Simulation summary

- GaZnAsS (space group R3m, no. 160), As vacancy defect: r2SCAN with HSE06 band edges (remark: further charges may be stable) transition level above valence band (+1/0) 0.75 eV, transition level below conduction band (+1/0) 1.17 eV, transition level above valence band (0/-1) 0.78 eV, transition level below conduction band (0/-1) 1.14 eV, transition level above valence band (-1/-2) 1.68 eV, transition level below conduction band (-1/-2) 0.24 eV
- Hf3ZrNi6 (space group Cm): r2SCAN+rVV10 density of states within about 0.4 eV of the Fermi level 0.882 states/eV per atom, energy of mixing from Zr2Ni3 and Hf2Ni3 in the Cmce structure 0.463 meV/atom
- FeO₅S (space group C2/c, no. 15): r2SCAN+U shifted to the HSE06 gap calculated onset above band gap 0.08 eV, onset of direct absorption at 10 per μm 2.03 eV, efficiency of an ideal solar cell 0.5 μm thick by direct absorption 23.6 %
- In₄Bi₃S₁₀ (space group P-1, no. 2): DFT (r2SCAN) volume 23.5 Å³ per atom